compound	symmetry	method	result
RbTlAgCl₃	P2₁/m	r2SCAN+rVV10	electron effective mass me* along the c direction 0.47 m_0; b-axis electron effective mass 0.74 m_0
ordered Sr₂FeW₀.₂Mo₀.₈O₆	P1̄	r2SCAN+U	electron effective mass along a 0.58 m_0
Li₂La₃CmSb₂O₁₂	P1	r²SCAN	electron effective mass at 7° from the normal to the ac plane 1.4 m_0; electron m* at 18° relative to the c axis 1.8 m_0; effective electron mass at 19° to the a* axis 2.1 m_0
AgPdCrO₄	Imma	r2SCAN+U	electron effective mass along a 0.96 m_0; electron effective mass me* along the c direction 2.3 m_0; b-axis electron effective mass 3.3 m_0